Calculated properties

[r2SCAN+rVV10] V3Ga2N(211) surface in P4_132, no. 213: surface energy = 2.3 J/m²
[r2SCAN+rVV10] CsAgSe in P63/mmc, (11-23) surface: surface energy = 0.4 J/m²
[HSE] ScZrSnC(11-20) surface in P6_3mc, no. 186, 6.7 Å thick layer (remark: doubtful: it includes the strain energy of another functional's geometry): surface energy = 1.9 J/m²
[r²SCAN] LaCoAs2(100) surface in P4/nmm, no. 129: surface energy = 1.0 J/m²
[r2SCAN+D3(BJ)+SOC] Pt3Ag2(110) surface in I4/mmm, no. 139, 5.9 Å thick layer (remark: doubtful: it includes the strain energy of another functional's geometry): surface energy = 2.1 J/m²
[r²SCAN] CaLaGa3OS6(001) surface in P2_1, no. 4: surface energy = 0.7 J/m²
[r²SCAN] arsenopyrite-type RuSbTe(11-1) surface in P2_1/c, no. 14: surface energy = 1.1 J/m²
[r²SCAN] orthorhombic yttrium molybdate(010) surface in Pbcn, no. 60, terminated by 2 O, with 2 O, Mo and 2 Mo beneath: surface energy = 0.6 J/m²
[r²SCAN] InZr6Sn16RuO48(10-11) surface in P-31m, no. 162: surface energy = 1.2 J/m²
[r2SCAN+SOC] YRh2B2C(100) surface in I4/mmm, no. 139, 3.7 Å thick layer (remark: doubtful: it includes the strain energy of another functional's geometry): surface energy = 2.0 J/m²
[r2SCAN+rVV10] Tl3AsS3(11-23) surface in R3m, no. 160: surface energy = 0.3 J/m²
[AM05] Li2CaAg2P2 in R-3m, (10-11) surface, 10.9 Å film (remark: doubtful: it includes the strain energy of another functional's geometry): surface energy = 1.1 J/m²
[GGA-PBEsol] YAgAl4Ge2(11-20) surface in R-3m, no. 166, 10.5 Å thick layer: surface energy = 1.1 J/m²
[r²SCAN] Ag2HgSiS4(110) surface in Pmn2_1, no. 31, Hg-terminated, with S beneath: surface energy = 0.2 J/m²
[HSE12] BeCd3S2Te2(11-20) surface in R3m, no. 160, 10.5 Å thick layer (remark: doubtful: it includes the strain energy of another functional's geometry): surface energy = 0.2 J/m²
[r²SCAN] Fe2Co3Pd5(110) surface in P4/mmm, no. 123: surface energy = 2.0 J/m²
[r²SCAN] Ta4CoBe(111) surface in P4/mcc, no. 124, NSP calculation: surface energy = 3.0 J/m²
[r²SCAN] D019 WIr3 in P63/mmc, (0001) surface: surface energy = 2.8 J/m²
[r2SCAN+rVV10] Sn2WO5(100) surface in P2_1/c, no. 14, O-terminated, with Sn beneath: surface energy = 0.3 J/m²
[WC] L12 TaRh3(111) surface in Pm-3m, no. 221, 17.8 Å thick layer (remark: doubtful: it includes the strain energy of another functional's geometry): surface energy = 2.7 J/m²
[r2SCAN+rVV10] CaC2-type yttrium dicarbide(110) surface: surface energy = 1.0 J/m²
[PET-MAD-S 1.6 (machine-learned potential)] Y2Pt2In in P4/mbm, (100) surface, 7.7 Å film: surface energy = 1.4 J/m²
[r2SCAN+U] Cs3MnF7(100) surface in P4/mbm, no. 127, Cs-terminated, with F beneath: surface energy = 0.2 J/m²
[r2SCAN+rVV10] Ni2HfSb(10-12) surface in P6_3/mmc, no. 194, NSP calculation: surface energy = 1.9 J/m²